First-principles data

| Crystal | Symmetry | System | Theory | Result |
|---|---|---|---|---|
| AlInSe<sub>2</sub> | R3m | - | PET-OMAD-S (machine-learned potential) | wavenumber of the lowest-lying optical phonon at the Brillouin zone centre (negative if imaginary) 39.93 cm⁻¹ |
| AgIn2PSe2 | I-4m2 | - | PET-OMat-S (machine-learned potential) | wavenumber of the lowest-lying optical phonon at the Brillouin zone centre (negative if imaginary) 36.59 cm⁻¹; Tr(κ<sub>L</sub>)/3 at 300 K 2.045 W/mK; κ<sub>ph</sub>(300 K) perpendicular to the c axis 2.434 W/mK; c-axis phonon thermal conductivity κ<sub>ph</sub> at T = 300 K 1.268 W/mK; average κ<sub>L</sub> at 300 K (isotopically pure) 2.054 W/mK |
| GaTi<sub>4</sub>GeN<sub>2</sub> | P-6m2 | - | PET-OMat-S (machine-learned potential) | wavenumber of the lowest-lying optical phonon at the Brillouin zone centre (negative if imaginary) 95.97 cm⁻¹ |
| BiCa<sub>4</sub>Se<sub>2</sub>I | I4/mmm | - | PET-OMat-S (machine-learned potential) | wavenumber of the lowest-lying optical phonon at the Brillouin zone centre (negative if imaginary) 54.06 cm⁻¹ |
| Sn<sub>2</sub>HgZnP<sub>3</sub>Sb | P1 | - | PET-OMAD-S (machine-learned potential) | wavenumber of the lowest-lying optical phonon at the Brillouin zone centre (negative if imaginary) 43.22 cm⁻¹ |
| ZnTi<sub>2</sub>N MAX phase | - | +2.4% uniaxial strain along [1-100] | AM05 | wavenumber of the lowest-lying optical phonon at the Brillouin zone centre (negative if imaginary) 81.23 cm⁻¹ |
| perovskite ScGdO<sub>3</sub> | - | -1% uniaxial strain along [001] | rigid-ion Morse (force field) | wavenumber of the lowest-lying optical phonon at the Brillouin zone centre (negative if imaginary) 68.97 cm⁻¹ |
| TaMo2 | Fd-3m | - | DFT-HSE06 | wavenumber of the lowest-lying optical phonon at the Brillouin zone centre (negative if imaginary) 111.8 cm⁻¹ |